{"compound": "ordered Hf0.25Zr0.75O2", "space_group": "P-4m2, No. 115", "method": "vdW-DF-cx", "unit cell volume (12 atoms) [Å³]": 134.0}
{"compound": "Hf2Ni3CuAl2", "space_group": "P3m1, No. 156", "method": "DFT (PBEsol)", "cell volume V [Å³]": 113.9, "number of atoms in the cell": 8, "volume per atom [Å³]": 14.23}